According to DFT-PBEsol, YTi<sub>2</sub>TaO<sub>8</sub> (No. 119) has a reciprocal of the direction-averaged inverse hole effective mass of 4.122 m₀, an isotropic shear modulus μ (Hill approximation) of 62.30 GPa, a modulus of elasticity (Hill average) of 169.0 GPa, a C<sub>11</sub> of 338.2 GPa and a C<sub>12</sub> of 94.91 GPa.

At the rev-vdW-DF2 level, CSe<sub>2</sub> (No. 136) (under an applied pressure of 3 GPa) (remark: doubtful) shows a reciprocal of the direction-averaged inverse hole effective mass of 0.516 m₀.

According to r2SCAN+D3(BJ), Ga<sub>3</sub>AlPAs<sub>3</sub> (No. 156) ((10-10) plane strained biaxially by +2%) has a reciprocal of the direction-averaged inverse hole effective mass of 0.191 m₀.

According to EV93, C18H16N2O4 (P-1) (at 3 GPa) has a reciprocal of the direction-averaged inverse hole effective mass of 5.732 m₀.

At the DFT-PBEsol level, In<sub>2</sub>AlGaSe<sub>6</sub> (No. 1) (+2.25% strain along the [001] axis, no transverse cell relaxation) shows a reciprocal of the direction-averaged inverse hole effective mass of 0.334 m₀, a strain energy of 2.509 meV/atom and a uniaxial stress σ (positive in tension) of 1.385 GPa.

At the rVV10 level, C<sub>4</sub>H<sub>5</sub>BrN<sub>2</sub>O (No. 2) ((001) plane strained biaxially by -1%) shows a reciprocal of the direction-averaged inverse hole effective mass of 3.114 m₀, a strain energy of 0.190 meV/atom and a mean in-plane stress σ<sub>∥</sub> (positive = tensile) of -0.261 GPa.

According to r2SCAN+rVV10, C2H6Zn (P21/c) (at 4 GPa) (remark: doubtful) has a reciprocal of the direction-averaged inverse hole effective mass of 1.529 m₀.

According to DFT-PBEsol, Cd<sub>4</sub>SnSe<sub>5</sub> (No. 82) (with the lattice vectors of Cd<sub>4</sub>ZnSe<sub>5</sub>) has a reciprocal of the direction-averaged inverse hole effective mass of 2.478 m₀.

At the MVS level, C<sub>10</sub>H<sub>14</sub>O<sub>4</sub>Pt (No. 2) (remark: doubtful) shows a reciprocal of the direction-averaged inverse hole effective mass of 2.214 m₀.

According to r2SCAN+rVV10, CaGaAlSe<sub>4</sub> (No. 63) (remark: doubtful) has a reciprocal of the direction-averaged inverse hole effective mass of 1.159 m₀.

According to DFT-PBEsol, ZnInGeN<sub>3</sub> (No. 9) has a reciprocal of the direction-averaged inverse hole effective mass of 0.300 m₀.

At the DFT-r2SCAN level, InGa<sub>3</sub>Al<sub>2</sub>P<sub>6</sub> (No. 21) shows a reciprocal of the direction-averaged inverse hole effective mass of 0.312 m₀.